{"compound": "CuAsTeSe", "space_group": "C2/m, #12", "method": "r2SCAN+rVV10", "conventional cell volume [Å³]": 1190, "number of atoms in the cell": 48}
{"compound": "γ-Nb4N3", "space_group": "I4/mmm", "method": "r2SCAN+SOC", "conventional cell volume [Å³]": 166.5, "number of atoms in the cell": 14, "volume per atom [Å³]": 11.89}
{"compound": "PbCaS2", "space_group": "R-3m, #166", "method": "r2SCAN+rVV10+SOC", "conventional cell volume (hexagonal axes) [Å³]": 295.8, "number of formula units Z": 3, "volume per atom [Å³]": 24.65}
{"compound": "anatase iridium dioxide", "method": "PBEsol", "conventional cell volume (Z = 4) [Å³]": 145.8}
{"compound": "B2 TiRu", "space_group": "Pm-3m", "method": "rSCAN", "conventional cell volume [Å³]": 28.81, "number of atoms in the cell": 2}
{"compound": "lithium tetraiodoaluminate (LiAlI4)", "space_group": "I-4, #82", "method": "PBEsol", "conventional cell volume [Å³]": 469.3, "number of atoms in the cell": 12, "volume per atom [Å³]": 39.11}
{"compound": "dysprosium tantalate (DyTaO4)", "space_group": "P2/c, #13", "method": "r2SCAN", "conventional cell volume (12 atoms) [Å³]": 148.1}
{"compound": "Li2SeO", "space_group": "P-6m2, #187", "method": "PBE", "conventional cell volume [Å³]": 113.0, "number of formula units Z": 2, "volume per atom [Å³]": 14.13}
{"compound": "NaAgCdGeSe4", "space_group": "I-4, #82", "method": "PBEsol", "conventional cell volume [Å³]": 429.2, "number of formula units Z": 2}
{"compound": "TiAl2NbCo8", "space_group": "P3m1", "method": "PBEsol", "conventional cell volume (12 atoms) [Å³]": 140.5}
{"compound": "gallium(III) arsenide (GaAs)", "space_group": "P6_3/mmc, #194", "method": "r2SCAN+D3(BJ)", "conventional cell volume (4 atoms) [Å³]": 75.16}
{"compound": "CsBrF", "space_group": "I4/mmm, #139", "method": "r2SCAN", "conventional cell volume [Å³]": 370.3, "number of atoms in the cell": 12, "volume per atom [Å³]": 30.86}
{"compound": "In4AsPSb2", "space_group": "I-4", "method": "r2SCAN", "conventional cell volume (16 atoms) [Å³]": 494.2, "volume per atom [Å³]": 30.89}
{"compound": "potassium fluoride (KF)", "space_group": "Fm-3m, #225", "method": "PBE", "conventional cell volume [Å³]": 159.3, "number of formula units Z": 4}
{"compound": "Zr3Cu2", "space_group": "I4/mmm, #139", "method": "r2SCAN", "conventional cell volume [Å³]": 184.6, "number of atoms in the cell": 10}
{"compound": "double perovskite Ca2FeOsO6", "method": "r2SCAN+U", "conventional cell volume [Å³]": 227.6, "number of formula units Z": 2, "volume per atom [Å³]": 11.38}